Computed values

formula; symmetry; case; method; remark; top optical phonon [cm⁻¹]
cubic Co3MnTe4; P-43m; -; r2SCAN; without LO-TO splitting; 230
tetragonal LaPdSb2; P4/nmm; -; r2SCAN+rVV10; without LO-TO splitting; 172
monoclinic PSe; C2/m; -; r2SCAN+rVV10; without LO-TO splitting; 464
trigonal AlAsO4; P3121; +0.75% biaxial strain in the (0001) plane; PBEsol; without LO-TO splitting; 992